DFT results

1. orthorhombic AlCu$_{3}$ in Immm: r2SCAN formation energy -0.2 eV per atom; vs lab value: AlCu3 (phase not stated): formation enthalpy = -16.8 kcal/mol (298 K)